Computed values

compound	space group	method	result
MnFe2PtB2	Cmm2	DFT (PBEsol)	cell volume V (24 atoms) 232.8 Å³
AuAlSiTe4	I-4	HSE06+D3	cell volume V 395.9 Å³; number of atoms in the cell 14
ScTiH3	P4/nmm	r2SCAN meta-GGA	cell volume V 93.40 Å³; number of formula units Z 2
InAl4PAs4	R3m	SevenNet-l3i5 (machine-learned potential)	cell volume V (hexagonal axes) 723.1 Å³; number of formula units Z 3; volume per atom 24.10 Å³
ZrPtS2Se2	Pm	optB86b-vdW	cell volume V (Z = 1) 130.2 Å³
LaW2SiGeC	P4mm	HISS+SOC	cell volume V 98.24 Å³; number of formula units Z 1
CsPaSe3	Pnma	HSEsol	cell volume V 682.8 Å³; number of formula units Z 4; volume per atom 34.14 Å³
Cu3ZnAl2	P4/mmm	HSE06 hybrid DFT	cell volume V 78.62 Å³; number of atoms in the cell 6
LaPdInGa2	Imm2	r2SCAN meta-GGA	cell volume V (Z = 2) 216.5 Å³; volume per atom 21.65 Å³
RbK4CuO2S	P4/mmm	PBEsol+U	cell volume V (Z = 1) 239.2 Å³
AlB2-type YB2	-	r2SCAN meta-GGA	cell volume V (3 atoms) 36.43 Å³
ZnIn6SiN8	P3m1	PBE+D3(BJ)	cell volume V 228.6 Å³; number of atoms in the cell 16